Simulation summary

Compound	Space group	Functional	Result
NiSc$_4$BN$_4$	No. 129	r2SCAN meta-GGA	cell volume 217.2 Å³; number of atoms in the cell 20; volume per atom 10.86 Å³
Fr$_2$CaTe$_2$	No. 72	r2SCAN meta-GGA	cell volume (20 atoms) 1048 Å³
delafossite silver gallium oxide	No. 166	revPBE	cell volume (hexagonal axes) 153.4 Å³; number of atoms in the cell 12
ZrCo6Sn4Si2	P-6m2	PET-OMat-S (machine-learned potential)	cell volume (13 atoms) 192.9 Å³; volume per atom 14.84 Å³
Sc$_2$HfS$_4$	No. 65	r2SCAN+rVV10	cell volume 272.7 Å³; number of atoms in the cell 14
Na$_2$Ge$_2$O$_3$	No. 199	PBE0	cell volume (Z = 4) 413.0 Å³; volume per atom 14.75 Å³
CaZn$_6$O$_7$	No. 44	rigid-ion Morse (force field)	cell volume (Z = 2) 346.2 Å³; volume per atom 12.36 Å³
FePd$_3$Ag	No. 63	r2SCAN meta-GGA	cell volume (Z = 4) 298.3 Å³; volume per atom 14.91 Å³